Computed values

compound & space group & method & electronic DOS at the Fermi energy [per eV per atom] \\
\hline
Sc8Ru2Au & Imm2 & r²SCAN & 0.71 \\
monoclinic CeGd$_{3}$S$_{4}$ & C2/m, monoclinic & r²SCAN & 0.52 \\
orthorhombic HfZr$_{2}$In$_{3}$ & Cmmm, orthorhombic & r²SCAN & 0.57 \\
orthorhombic ScGeSi & Cmcm, orthorhombic & r²SCAN & 0.34 \\
Mn4Pd7Pt & P-1 & r²SCAN & 0.41 \\
cubic MnCu$_{2}$Zn & Fm$\bar{3}$m, cubic & r²SCAN & 0.40 \\
orthorhombic BaPd$_{2}$Si & Pnma, orthorhombic & r²SCAN & 0.28 \\
tetragonal NaCe$_{4}$S$_{5}$ & I4/m, tetragonal & r²SCAN & 0.56 \\
Fe4 Ge2 Tm1 & Pnnm & r²SCAN & 0.44 \\
orthorhombic Zr$_{2}$CuGa$_{3}$ & Fmmm, orthorhombic & r²SCAN & 0.34 \\
monoclinic Ba$_{6}$AsTe$_{2}$Br$_{3}$ & C2/m, monoclinic & r²SCAN+rVV10 & 0.36 \\
tetragonal tin & I4/m, tetragonal & r²SCAN & 0.47 \\